{"compound": "tetragonal NiPtRu6 intermetallic", "space_group": "P4/nmm", "method": "PBEsol+DMFT", "linear specific heat coefficient γ [mJ/(mol K²)]": 29.064}
{"compound": "monoclinic magnesium titanium selenide (Mg3TiSe5)", "space_group": "P2_1/m", "method": "PET-MAD, harmonic, at constant volume, on a structure that the potential relaxed and DFT didn't", "constant-volume heat capacity C_V at 298 K (MLIP, harmonic approximation) [J/(mol K)]": 211.5}
{"compound": "hexagonal strontium platinum antimonide (Sr6PtSb2)", "space_group": "P-62m", "method": "r2SCAN+rVV10", "energy above the hull (EAH) [meV atom⁻¹]": 80, "energy of cohesion [eV/atom]": 3.48, "density of states at the Fermi energy [per eV per atom]": 0.36, "γ_band [mJ/(mol K²)]": 7.56, "ρ_calc [g/cm³]": 5.12, "heat of formation with spin-orbit effects included [eV/atom]": -0.873}
{"compound": "cubic radium neodymium platinum oxide (Ra2NdPtO6)", "space_group": "Fm-3m", "method": "DFT-r2SCAN", "energy above the hull (EAH) [meV atom⁻¹]": 0.0, "density of states at the Fermi energy [per eV per atom]": 0.57, "γ_band [mJ/(mol K²)]": 13.5, "ρ_calc [g/cm³]": 9.26, "M_tot (excl. 4f) [μB per formula unit]": 1}
{"compound": "Co49Ni35B16 amorphous alloy (at.%)", "method": "DFT-r2SCAN", "remark": "a learned potential made the glass; some cells are partly ordered", "vibrational entropy at 300 K [k_B per atom]": 3.24, "zero-point energy per atom [meV atom⁻¹]": 45.5}
{"compound": "orthorhombic aluminum oxyfluoride (AlOF)", "space_group": "Pnma", "method": "DFT-r2SCAN", "molar heat capacity at constant volume at 50 K [J/(mol K)]": 3.6, "molar heat capacity at constant volume at 100 K [J/(mol K)]": 15.3, "molar heat capacity at constant volume at 200 K [J/(mol K)]": 37.2, "molar heat capacity at constant volume at 298 K [J/(mol K)]": 51.0, "molar heat capacity at constant volume at 600 K [J/(mol K)]": 66.9, "molar heat capacity at constant volume at 1000 K [J/(mol K)]": 71.7}
{"compound": "Ba2CaPaO6", "space_group": "P21/c", "method": "DFT-r2SCAN", "energy above the hull (EAH) [meV atom⁻¹]": 49, "energy of cohesion [eV/atom]": 6.20, "density of states at the Fermi energy [per eV per atom]": 0.45, "γ_band [mJ/(mol K²)]": 10.7, "ρ_calc [g/cm³]": 6.35, "heat of formation with spin-orbit effects included [eV/atom]": -3.272}
{"compound": "orthorhombic scandium gallium telluride (Sc7Ga2Te2)", "space_group": "Imm2", "method": "DFT-r2SCAN", "energy above the hull (EAH) [meV atom⁻¹]": 18, "energy of cohesion [eV/atom]": 4.29, "density of states at the Fermi energy [per eV per atom]": 0.58, "γ_band [mJ/(mol K²)]": 15.1, "ρ_calc [g/cm³]": 4.70, "heat of formation with spin-orbit effects included [eV/atom]": -0.793}